Q: What does DFT (r2SCAN) give for In2AgY2 (P4/mbm)?
A: The energy above hull is 71 meV/atom, the cohesive energy is 3.67 eV/atom, the states at Fermi level is 0.65 per eV per atom, the unenhanced Sommerfeld coefficient is 7.60 mJ/(mol K²) and the density is 6.70 g/cm³.

Task: estimate the DFT (r2SCAN) result for W2Co (Fmmm).
Answer: lowest optical phonon at the zone centre (negative if imaginary) 99.00 cm⁻¹, mean linear thermal expansion coefficient at 300 K 6.021 10⁻⁶/K, mean Grüneisen parameter at 300 K 1.932, heat capacity at constant pressure at 300 K 72.36 J/(mol K) and entropy at 298.15 K 97.68 J/(mol K)

Q: What does DFT (r2SCAN) give for CrZr6As2 (P-62m)?
A: The energy above hull is 98 meV/atom, the cohesive energy is 5.46 eV/atom, the states at Fermi level is 0.81 per eV per atom, the unenhanced Sommerfeld coefficient is 17.28 mJ/(mol K²) and the density is 6.91 g/cm³.

Q: What does r2SCAN, quasi-harmonic to first order, at constant pressure, with the electrons' part, if any give for ZnSO4 (I-4)?
A: The heat capacity at constant pressure at 300 K by r2SCAN is 97.8 J/(mol K).
When ZnSO4 (Pnma) is measured, the heat capacity is 99.2 J/(mol K) (298 K).